Calculated properties

At the r²SCAN level, PdCrO4 [Cmmm] (at 300 K) shows a frequency below which heat is carried (50%) of 129 cm-1 and a frequency below which heat is carried (90%) of 265 cm-1.